DFT results

Q: What does HSE give for Li3CuMg2Se4 [I-42m]?
A: The cell volume (20 atoms) is 414.0 Å³.

Task: estimate the PET-MAD-S 1.6 (machine-learned potential) result for the palladium germanide Pd₄Ge [Cmmm].
Answer: unit-cell volume 158.1 Å³ and number of atoms in the cell 10

Task: estimate the DFT-LDA result for the Sr-Cd-Al compound Sr₂CdAl₇ [P4̄m2].
Answer: volume of the conventional unit cell 213.7 Å³ and number of atoms in the cell 10

Task: estimate the OFR2 result for the Ag-Cu-Al compound AgCu₄Al₃ [P3m1].
Answer: unit-cell volume 108.9 Å³ and number of formula units Z 1

Task: estimate the r2SCAN+rVV10 result for Cs₂NbI₄Cl₂ [I4/mmm].
Answer: volume of the conventional unit cell 702.2 Å³ and number of atoms in the cell 18

Task: estimate the GGA-PBEsol result for YTaAl [P4/nmm].
Answer: unit cell volume (6 atoms) 131.6 Å³

Q: What does GGA-PBEsol give for the cadmium mercury sulfide CdHgS₂ [R3m]?
A: The cell volume (hexagonal axes, 24 atoms) is 603.4 Å³ and the volume per atom is 25.14 Å³.

Q: What does GGA-PBEsol give for MnCoPd2Ni2 [P2/m]?
A: The conventional cell volume is 73.67 Å³ and the number of formula units Z is 1.

Q: What does r²SCAN give for Cd2SbBr [R-3m]?
A: The volume of the conventional unit cell (hexagonal axes, Z = 3) is 338.8 Å³ and the volume per atom is 28.24 Å³.

Task: estimate the r2SCAN+rVV10 result for BaAgBi [P63/mmc].
Answer: volume of the unit cell 196.1 Å³ and number of atoms in the cell 6

Q: What does GGA-PBEsol give for the Sc-Cu-Sn compound Sc₂Cu₂Sn [Cmmm]?
A: The conventional cell volume is 176.9 Å³ and the number of atoms in the cell is 10.

Task: estimate the GGA-PBEsol result for RbMg4Sb3 [P4/mmm].
Answer: conventional cell volume (8 atoms) 243.3 Å³

Task: estimate the r²SCAN result for ReO2 [Pbcn].
Answer: cell volume 124.8 Å³ and number of atoms in the cell 12

Q: What does GGA-PBEsol give for MgNb2O4 [Pnnm]?
A: The unit cell volume (Z = 2) is 154.7 Å³.

Q: What does r2SCAN+rVV10 give for Sc2PdAg [Fm-3m]?
A: The cell volume (16 atoms) is 297.9 Å³.

Q: What does GGA-PBE give for MgZnCl4 [Cmmm]?
A: The cell volume V is 267.4 Å³, the number of formula units Z is 2 and the volume per atom is 22.29 Å³.